First-principles data

- NbV2Al3 (C2/m, monoclinic): HSE06 hybrid DFT density of states within about 0.2 eV of the Fermi level 0.441 states/eV per atom
- Ta3Mo2CN4 (P3m1, trigonal): r2SCAN+SOC density of states within about 0.2 eV of the Fermi level 0.220 states/eV per atom
- CaAg3Al2 (Cmmm, orthorhombic): HSE06 hybrid DFT density of states within about 0.2 eV of the Fermi level 0.244 states/eV per atom
- Nb4Al (Fmmm, orthorhombic), under uniaxial strain of +1.5% in the [001] direction: optB88-vdW density of states within about 0.2 eV of the Fermi level 1.007 states/eV per atom